r2SCAN meta-GGA run on AuSn (space group #63) finished: absorption cross section per particle volume (C_abs/V) for a small sphere immersed in water, 400 to 700 nm = 13 μm²/μm³, absorption cross section per particle volume (C_abs/V) for a small sphere immersed in water, 700 to 1350 nm = 1.5 μm²/μm³